Calculated properties

According to r²SCAN, Zr6MnAu2 (space group P-62m) has a sizes of spin moments (with spin-orbit coupling, Zr) of 0.14 μB, a sizes of spin moments (with spin-orbit coupling, Mn) of 2.06 μB and a net spin moment (with spin-orbit coupling) of 0.32 μB per formula unit. According to r²SCAN+U, FeInAlF6 (space group C2) has an energy above hull of 55 meV/atom and a density of 3.65 g/cm³. At the r²SCAN+U level, Ca2NiTeO6 (space group P21/c) shows a gap slope with pressure of 28.8 meV/GPa, a calculated gap slope with log volume of -4.34 eV, a calculated least direct gap slope with log volume of -4.34 eV, a log moment slope with log volume of 0.01 and a hydrostatic bulk modulus of 151 GPa. At the r²SCAN level, V4Rh5As5 (space group I-4) shows a formation energy of -0.53 eV/atom. At the r²SCAN+rVV10 level, cubic antiperovskite Rb3OBr shows a formation energy of -1.46 eV/atom. According to r²SCAN+rVV10, K2AgSnBr6 (space group I4/m) has a daylight through a 10 nm film of 87 %, a width of hyperbolic range of 0.02 eV and a mean interband ε2 from 800 to 2500 nm of 0.13. According to r²SCAN with HSE06 band edges, Zr on Sc's site in ScAlTeO6 (space group P-31c) (in the growth that favours it most) has a formation energy with Fermi level in mid gap of 0.21 eV. According to r²SCAN, Sr2Au3Ga4Sn (space group P-4m2) has a unscreened plasma energy of free electrons of 5.01 eV, a least unscreened plasma energy over polarisations of 3.68 eV, a lowest plasmon of 12.46 eV, a plasmonic quality −ε1/ε2 at 633 nm of 0.40, a sunlight absorbed by an opaque piece of 35 % and a daylight through a 10 nm film of 28 %.